Calculations on MgFe2O4 in Fd-3m with MACE-MPA-0 (machine-learned potential) (remark: not the ground state) yield a volume of the conventional unit cell (Z = 8) of 636.8 Å³.
Calculations on Tl₃PO₄ in P6₃ with DFT-r2SCAN yield a volume of the conventional unit cell of 320.3 Å³ and a number of atoms in the cell of 16.
With r²SCAN+D3(BJ), we obtain for LaYAl₂O₆ in I4̄2m a volume of the conventional unit cell of 208.2 Å³ and a number of formula units Z of 2.
With HSE06+D3, we obtain for Lu2SiBr2 in P-3m1 a volume of the conventional unit cell (5 atoms) of 131.5 Å³.
Calculations on Ba₂ZrHfO₆ in Fm3̄m with DFT-PBEsol yield a volume of the conventional unit cell (40 atoms) of 579.7 Å³.
Calculations on SnOS in P2₁3 with DFT-r2SCAN yield a volume of the conventional unit cell of 188.1 Å³ and a number of atoms in the cell of 12.
Calculations on NaSrHfNbO₆ in F4̄3m with DFT-r2SCAN yield a volume of the conventional unit cell of 526.8 Å³ and a number of atoms in the cell of 40.
Calculations on Pb₃GeHg₂Te₆ in Cmmm with DFT-r2SCAN yield a volume of the conventional unit cell (24 atoms) of 753.6 Å³ and a volume per atom of 31.40 Å³.